DFT results

PBEsol gives hcp Cu a unit cell volume of 22.49 Å³ and a number of atoms in the cell of 2.
PBEsol predicts that Al3Sn (space group I4/mmm) has a cell volume (Z = 2) of 152.0 Å³.
PET-OMat-S (machine-learned potential) predicts that In2AuNi (space group P-3m1, trigonal) has a unit cell volume (4 atoms) of 81.71 Å³.
SevenNet-l3i5 (machine-learned potential) predicts that Li2O (space group Pn-3m, cubic) has a unit cell volume of 74.52 Å³ and a number of formula units Z of 2.
r²SCAN gives K2NaGa3Te6 (space group C2/m) a volume of the unit cell of 722.6 Å³, a number of formula units Z of 2 and a volume per atom of 30.11 Å³.
r²SCAN+rVV10 gives Ga3FeO6 (space group P-6m2, hexagonal) a cell volume (10 atoms) of 102.2 Å³.
r²SCAN predicts that PtLaGe2 (space group Immm, orthorhombic) has a unit cell volume of 668.2 Å³, a number of atoms in the cell of 32 and a volume per atom of 20.88 Å³.
MACE-MPA-0 (machine-learned potential) gives ZnMg2STe2 (space group P3m1, trigonal) a volume of the unit cell (6 atoms) of 179.1 Å³.
r²SCAN predicts that WGeO4 (space group P2_13, cubic) has a volume of the unit cell of 384.5 Å³ and a number of formula units Z of 4.
r²SCAN predicts that BeMn (space group P6_3/mmc, hexagonal) has a conventional cell volume (12 atoms) of 129.4 Å³ and a volume per atom of 10.78 Å³.
SevenNet-l3i5 (machine-learned potential) gives ordered Cd0.2Zn0.8Te (space group R3m, rhombohedral) a cell volume V (hexagonal axes) of 927.5 Å³ and a number of atoms in the cell of 30.
PBEsol predicts that Ga3La2Ca (space group P4/mmm, tetragonal) has a conventional cell volume (Z = 1) of 148.9 Å³.
r²SCAN gives In3BN2P2 (space group P3m1) a unit cell volume of 136.5 Å³ and a number of formula units Z of 1.
r²SCAN predicts that CuNiLa2O6 (space group R-3, rhombohedral) has a unit cell volume (hexagonal axes, Z = 3) of 338.8 Å³.
PET-MAD-S 1.6 (machine-learned potential) gives AlKO2 (space group Fd-3m, cubic) a cell volume of 508.4 Å³ and a number of formula units Z of 8.
MACE-MPA-0 (machine-learned potential) gives Cd3ZnBa2O6 (space group C2, monoclinic) a unit-cell volume of 387.1 Å³ and a number of formula units Z of 2.
PBEsol predicts that GaZnLa2 (space group Pmm2, orthorhombic) has a cell volume V of 97.73 Å³, a number of formula units Z of 1 and a volume per atom of 24.43 Å³.
r²SCAN+rVV10 gives ordered AuBr0.5Cl0.5 (space group I4_1md, tetragonal) a unit cell volume of 413.1 Å³ and a number of atoms in the cell of 16.
r²SCAN gives Cu4YLa (space group Immm, orthorhombic) a cell volume of 232.6 Å³, a number of atoms in the cell of 12 and a volume per atom of 19.38 Å³.
vdW-DF predicts that MoRuP (space group P-62m) has a unit cell volume of 129.2 Å³ and a number of atoms in the cell of 9.
PBEsol predicts that Cu3CdO4 (space group Pm-3m, cubic) has a unit cell volume (Z = 1) of 82.34 Å³ and a volume per atom of 10.29 Å³.
r²SCAN predicts that Y3Mg (space group P63/mmc) has a unit cell volume (Z = 2) of 244.9 Å³.
r²SCAN gives FrLiCm2O4 (space group Cmcm) a cell volume of 536.0 Å³, a number of atoms in the cell of 32 and a volume per atom of 16.75 Å³.
SevenNet-l3i5 (machine-learned potential) predicts that LaCsSb2O7 (space group P4/mmm, tetragonal) has a unit-cell volume (11 atoms) of 180.2 Å³.